First-principles data

1. Zn2Fe3RhO8 in R-3m, gap: HSE06, wavelength: 589, thickness: 500: r²SCAN+U with independent particles and HSE06's gap, where absorption reaches 1 per μm photon energy at which absorption reaches 1 per μm 2.54 eV